Simulation summary

PET-OMAD-S (machine-learned potential) predicts that trigonal Nb2Ru in P-3m1, #164 has a conventional cell volume of 96.05 Å³ and a number of atoms in the cell of 6.